At the DFT (LDA) level, Ni₂VSi₃ [I-42d, no. 122] shows a total magnetic moment per formula unit of 0.00 μB.
At the DFT (r2SCAN) level, In₄Mg₃N₆ [P-3m1, no. 164] shows a magnetic moment of 0.00 μB per formula unit.
According to DFT (r2SCAN), Sc₅Ge₃ [P6₃/mcm, no. 193] has a total spin moment per formula unit of 0.00 μB.
According to r²SCAN+rVV10, beta-ZrSb₂ has a total magnetic moment per formula unit of 0.00 Bohr magnetons.
According to HSEsol, chalcopyrite LiInSe2 [I-42d] has a total magnetic moment of 0.00 μB per formula unit.
At the DFT (r2SCAN) level, CuUAsN [P4/nmm, no. 129] shows a total spin moment of 1.09 μB/formula unit.
At the r²SCAN+rVV10 level, CdCs₂IBr₃ [Cc, no. 9] shows a magnetic moment per formula unit of 0.00 μB.
According to r²SCAN+rVV10, Tl₃PS₄ [C2/m, no. 12] has a magnetic moment per formula unit of 0.00 μB.
At the r²SCAN+rVV10 level, PdNi₂F₆ [P-31m, no. 162] shows a net moment of 2.00 μB/formula unit.
At the rev-vdW-DF2 level, alpha-ZrNCl shows a total spin moment of 0.00 μB/formula unit.
At the r²SCAN+rVV10 level, Al₂ZnHf [P4/mmm, no. 123] shows a total spin moment of 0.00 μB/formula unit.
At the r²SCAN+rVV10 level, MgCaNa₂Sb₂ [Pmc2₁, no. 26] shows a total magnetic moment of 0.00 μB per formula unit.
At the DFT (r2SCAN) level, Al₂Hg₃C [P6₃/mmc, no. 194] shows a magnetic moment per formula unit of 0.00 μB.
At the DFT (r2SCAN) level, SnNiF₆ [R-3, no. 148] (remark: other calculations of this phase find no net moment) shows a total magnetic moment of 2.0 μB/formula unit.
At the SCAN+rVV10 level, CuAl2-type Sn₂Fe (remark: other calculations of this phase find no net moment) shows a magnetic moment of 1.91 μB/formula unit.
At the DFT (r2SCAN) level, Sn₂PdYb [Cmcm, no. 63] shows a total magnetization of 0.00 μB per formula unit.
At the PBEsol+U level, Rh₂SmGe₂ [I4/mmm, no. 139] (remark: other calculations of this phase find no net moment) shows a total magnetic moment per formula unit of 6.07 μB.
According to DFT (LDA), SnMgBa [P4/nmm, no. 129] has a net moment per formula unit of 0.00 μB.
At the DFT (r2SCAN) level, ThNa₂P₂ [P-3m1, no. 164] shows a magnetic moment of 0.00 μB/formula unit.
According to DFT-PBE, W₂Nb₂K₃O₁₂ [P-4m2, no. 115] has a total magnetic moment of 0.00 μB per formula unit.
According to MN12-SX, TaIrCoZn [F-43m] (remark: other calculations of this phase find no net moment) has a magnetic moment of 1.0 μB per formula unit.
According to r²SCAN+rVV10, FeTe [I-4m2, no. 119] (remark: the magnetic order is undecided) has a net magnetic moment of 0.00 μB per formula unit.
According to HISS, Co₄RhNb [F-43m, no. 216] has a total magnetic moment of 7.27 μB/formula unit.
According to BLYP, Fe₂LuO₄ [R-3m, no. 166] (remark: in its own antiferromagnetic order) has a magnetic moment of 0.00 μB per formula unit.
According to r²SCAN+rVV10, Ta₂AlGd₂RbO₁₀ [C2/c, no. 15] has a net moment of 0.00 μB/formula unit.
According to r²SCAN+U+rVV10, ThMnBr₆ [P-31m, no. 162] has a net magnetic moment of 0.00 μB/formula unit.
At the DFT (r2SCAN) level, Mn4Co2NiPd [P4/mmm] shows a total spin moment of 18.25 μB/formula unit.
According to DFT (r2SCAN), ZrNbWN5 [Pbca] has a magnetic moment of 0.00 μB per formula unit.
According to DFT (r2SCAN), Mn₂Sr₂O₄Te [Pnma, no. 62] has a net moment per formula unit of 0.00 μB.
According to DFT (r2SCAN), Al₃Mo₂Sr₃ [Cmcm, no. 63] has a magnetic moment per formula unit of 0.00 μB.
According to DFT (LDA), Ir6Sn5B2 [P-62m] has a net magnetic moment of 0.00 μB/formula unit.
At the SCAN level, L21 AlFe₂Cr (remark: other calculations of this phase find no net moment) shows a net moment per formula unit of 1.0 μB.